First-principles data

TiAu6Zn in P4/mmm, No. 123 by GGA-PBEsol -> lattice constant a 5.899 Å, lattice constant c 3.811 Å, density 16.21 g/cm³, mean distance to the nearest neighbour 2.818 Å
Cd5STe4 in R3m, -0.8% uniaxial strain along [1-100] by HSE -> lattice constant a 4.523 Å, lattice constant c 55.83 Å, density 5.530 g/cm³, mean distance to the nearest neighbour 2.745 Å, shortest distance from Cd to its first shell of neighbours 2.548 Å, longest distance from Cd to its first shell of neighbours 2.838 Å
B3 aluminum phosphide by r2SCAN-L -> lattice constant a 5.463 Å [experiment: a = 5.463 Å (cubic)]
Sc3RuCoGa4 in P3, Al substituting for Ga (4-fold site), 1 in 12 by r²SCAN -> lattice constant a 7.242 Å, lattice constant c 3.237 Å, mean distance from the doped site to its 4 nearest neighbours 2.601 Å, change in volume per atom 0.192 %
NaIn4I5 in R-3m, No. 166, +1.2% equibiaxial strain in (0001) by HSE -> lattice constant a 4.935 Å, lattice constant c 59.89 Å, density 4.405 g/cm³, mean distance to the nearest neighbour 3.459 Å, shortest distance from Na to its first shell of neighbours 3.337 Å, longest distance from Na to its first shell of neighbours 3.337 Å
Sc3CoAg2 in P4/mmm, No. 123 by GGA-PBEsol -> lattice constant a 3.183 Å, lattice constant c 10.49 Å, density 6.399 g/cm³, mean distance to the nearest neighbour 2.812 Å, shortest distance from Co to its first shell of neighbours 2.701 Å, longest distance from Co to its first shell of neighbours 2.701 Å
HfWSi in Pnma, No. 62, substitutional zirconium impurity at the hafnium site (Zr_Hf), 1 of 8 replaced by r²SCAN -> lattice constant a 6.908 Å, lattice constant b 3.510 Å, lattice constant c 8.161 Å, mean distance from the doped site to its 15 nearest neighbours 3.084 Å, change in volume per atom 0.296 %
Th3P4-type Np3As4 in I-43d, No. 220, substitutional titanium impurity at the neptunium site (Ti_Np), with 16.7% titanium by GGA-PBEsol -> lattice constant a 8.251 Å, mean distance from the doped site to its 8 nearest neighbours 2.760 Å, change in volume per atom -3.646 %